## MgBeSi2AsP3 (P1)
HSE03 results
MgBeSi2As4–MgBeSi2P4 mixing energy (I-4 endmembers as reference): 3.389 meV per atom